Computed values

lithium titanium chloride LiTi2Cl6 (C2/m, monoclinic) by r2SCAN + spin-orbit coupling -> spin magnetisation 0.18 T